DFT results

At the optB88-vdW level, niccolite (nickel arsenide) (+0.75% uniaxial strain along [0001]) shows a near-Fermi-level density of states (DOS, window half-width ≈ 0.2 eV) of 0.593 states/eV per atom, an average vF of 5.650 10⁵ m/s, an E_strain of 0.326 meV per atom and a uniaxial stress (+ tensile, − compressive) of 1.001 GPa.
At the PBEsol level, Ba3Lu2O6 (space group R-3c) shows a ρ of 7.68 g/cm3.
According to PBE, ordered RbBr0.5Cl0.5 (space group P4/mmm) has a bulk modulus B0 of 13 GPa.
At the r2SCAN+D4 level, sulfur (space group P3121) shows a ρ of 2.10 g/cm3. In experiments on S (S8 molecular solid, Fddd), the density is 2.07 g/cm³ (298 K).
According to PBEsol, InAl2N2Sb (space group I-4m2) has a wavenumber of the lowest-lying optical phonon at the Brillouin zone centre (negative if imaginary) of 79.29 cm^-1.
At the PBEsol level, BN (space group F-43m) (+1% biaxial strain in the (110) plane) shows a wavenumber of the lowest-lying optical phonon at the Brillouin zone centre (negative if imaginary) of 1009 cm^-1, a Tr(κL)/3 at room temperature of 787.6 W/(m K) and an isotopically pure lattice thermal conductivity κ_pure at room temperature, averaged over x, y and z of 1676 W/(m K). In experiments on unstrained BN (cubic, F-43m), the thermal conductivity is 6 W/(cm K) (polycrystal).
At the r2SCAN level, wolframite-type GaTaO4 (space group P2/c) shows a cell volume per atom of 11 Å³ per atom.
At the r2SCAN level, Ta2VB6 (space group R-3m) shows a ρ of 10.01 g/cm3, a crystal binding energy relative to isolated atoms of 7.12 eV/atom and a density of states at the Fermi level of 0.279 per eV per atom.
According to RPBE, the (001) face of bunsenite (nickel oxide) (6.3 Å film) (remark: not the ground state) has a magnetization M of 0.8 μB per atom.
According to r2SCAN+U, orthorhombic perovskite CaCoO3 (space group Pnma) has a cell volume per atom of 11 Å³ per atom.
According to r2SCAN+U fit to orders, mean field, KMn2O4 (space group P21/m) (transition: Néel) has a MFA antiferromagnetic transition temperature T_N by energy-mapping analysis of 187 K.
According to HSE06, SrCdHfSnO6 (space group R3) has a calculated Eg^dir of 4.09 eV, a ρ of 7.57 g/cm3 and an energy relative to competing phases of 44 meV per atom.
According to PBE+D3(BJ), a two-dimensional structure of indium monotelluride has a calculated minimum direct energy gap of 1.726 eV.
According to LDA, hexagonal titanium diboride has a near-Fermi-level density of states (DOS, window half-width ≈ 0.4 eV) of 0.124 states/eV per atom.
According to r2SCAN+rVV10, potassium metaantimonate (space group R-3) has a G-modulus of 38 GPa and a Young's modulus (Y) of 99 GPa.
According to DD-RSH-CAM, magnesite (MgCO3) (space group R-3c) has a calculated excess of the smallest direct bandgap over the fundamental bandgap at the DD-RSH-CAM level of 0.44 eV.